Simulation summary

crystal & symmetry & theory & result \\
\hline
C$_{4}$K$_{3}$N$_{4}$O$_{2}$Tc & P$\bar{1}$ & r²SCAN & static permittivity 5.2 \\
Ga$_{3}$MgPd$_{12}$ & P4/mmm & r²SCAN & mean Bader basin volume (Mg) 5.4 Å³; mean Bader basin volume (Pd) 16.3 Å³; mean Bader basin volume (Ga) 11.9 Å³ \\
La$_{5}$Sn$_{3}$Sr & P6$_{3}$/mcm & r²SCAN & electrons per atom (filled shells, La 5d) 2.3; band centre from the Fermi level (filled shells, La 5d) -1.55 eV; electrons per atom (filled shells, La 4f) 0.1; band centre from the Fermi level (filled shells, La 4f) -1.13 eV; electrons per atom (filled shells, Sn 5s) 1.4; band centre from the Fermi level (filled shells, Sn 5s) -7.16 eV \\
AuFr$_{2}$HO & P2$_{1}$/m & r2SCAN+rVV10 & field gradient Vzz (O) 14.0 ×10²¹ V/m²; field gradient's asymmetry (O) 0.03; quadrupole coupling size (O) 8.64 MHz; highest NQR line (O) 2.59 MHz; field gradient Vzz (H) 4.38 ×10²¹ V/m²; field gradient's asymmetry (H) 0.01 \\
Sb2TeS5 & Cmcm & r2SCAN+rVV10 & gap slope with pressure -290 meV/GPa; calculated gap slope with log volume 6.06 eV; calculated least direct gap slope with log volume 5.11 eV; hydrostatic bulk modulus 20.9 GPa \\
As$_{2}$SSe$_{2}$ & R$\bar{3}$m & r2SCAN+rVV10 & energy above hull 46 meV/atom; cohesive energy 3.03 eV/atom; density 5.10 g/cm³ \\
Al2AsSb & Pmn21 & r²SCAN & volume 26.0 Å³/atom \\
GeO$_{5}$PbZr & C2/c & r²SCAN & electron mass (at 6° from the normal to the ab plane) 0.67 m_e; electron mass (at 6° from a) 1.0 m_e; electron mass (along b) 5.2 m_e \\